Calculated properties

With PBEsol, we obtain for SrCaIr2Fe2Si4 (space group C222) (on the lattice of SrCaIr2Fe2Ge4) a lowest Γ-point phonon frequency excluding acoustic modes (imaginary reported as negative) of 103.0 cm-1.
Calculations on LiNbO2 (space group P63/mmc) (+1% uniaxial strain along [11-20]) with PBEsol yield a lowest Γ-point phonon frequency excluding acoustic modes (imaginary reported as negative) of 68.45 cm-1, a mean κ$_{lat}$ (T = 300 K) of 20.02 W m⁻¹ K⁻¹, a lattice contribution to the thermal conductivity normal to the c axis at room temperature of 27.73 W m⁻¹ K⁻¹, a c-axis lattice thermal conductivity at room temperature of 4.602 W m⁻¹ K⁻¹ and a Tr(κ$_L$)/3 at room temperature with zero isotopic mass variance of 20.35 W m⁻¹ K⁻¹.
With MACE-MPA-0 (machine-learned potential), we obtain for Ta$_6$O (space group #12) (pressure: 20 GPa) a lowest Γ-point phonon frequency excluding acoustic modes (imaginary reported as negative) of 94.31 cm-1.
Calculations on ordered Hg$_{0.5}$Cd$_{0.5}$Se$_{0.25}$Te$_{0.75}$ (space group #38) with PBEsol yield a lowest Γ-point phonon frequency excluding acoustic modes (imaginary reported as negative) of 19.02 cm-1, a mean κ$_{lat}$ (T = 300 K) of 1.376 W m⁻¹ K⁻¹ and a Tr(κ$_L$)/3 at room temperature with zero isotopic mass variance of 1.380 W m⁻¹ K⁻¹.